Simulation summary

Task: estimate the r2SCAN meta-GGA result for Zr4BN3 in Pm-3m.
Answer: volume of the conventional unit cell 101.0 Å³ and number of atoms in the cell 8

Q: What does DFT (PBEsol) give for In4PAsSb2 in C2?
A: The unit cell volume is 487.6 Å³ and the number of formula units Z is 2.

Task: estimate the HSE06 hybrid DFT result for Nb5RuGe2 in P-4m2.
Answer: conventional cell volume 128.7 Å³, number of formula units Z 1 and volume per atom 16.09 Å³

Q: What does r²SCAN+rVV10 give for PdTe2I6 in P-1?
A: The cell volume V (Z = 1) is 349.9 Å³.

Task: estimate the r2SCAN meta-GGA result for LiTaW2ON4 in P-6c2.
Answer: unit cell volume (54 atoms) 567.0 Å³

Q: What does MACE-MPA-0 (machine-learned potential) give for In2NP in P-4m2?
A: The volume of the unit cell is 81.82 Å³, the number of formula units Z is 1 and the volume per atom is 20.46 Å³.

Task: estimate the DFT-LDA result for HfMnAuRh in F-43m.
Answer: unit-cell volume (16 atoms) 252.5 Å³ and volume per atom 15.78 Å³

Task: estimate the TM result for KTlInTaSe4 in I222.
Answer: unit-cell volume 474.6 Å³ and number of formula units Z 2